Computed values

r2SCAN+rVV10 predicts that Ca2TeSe in R-3m has a cell volume per atom of 28.8 A^3/atom.